Calculated properties

Q: What does HSE06+D3(BJ) give for NiPt2Se6 (R-3)?
A: The D(E) averaged from about 0.4 eV below to about 0.4 eV above EF is 0.282 states/eV per atom, the frequency of the highest optical mode at Γ in the computed cell is 292.3 cm^-1 and the formation energy referenced to the P-3m1 phases of NiSe2 and PtSe2 is 13.42 meV atom⁻¹.

Q: What does r2SCAN meta-GGA give for CoPt2 (P-3m1)?
A: The shear modulus of elasticity is 91.9 GPa, the modulus of elasticity is 244 GPa, the Poisson ratio is 0.33, the ρ_calc is 17.6 g/cm³, the bulk modulus under hydrostatic loading is 231 GPa and the universal elastic anisotropy index is 1.0.